{"compound": "YIrGe", "space_group": "#62", "method": "DFT-r2SCAN", "unit-cell volume [Å³]": 224.0, "number of formula units Z": 4}
{"compound": "BaAg2Si2", "space_group": "#139", "method": "rev-vdW-DF2", "unit-cell volume [Å³]": 219.2, "number of atoms in the cell": 10}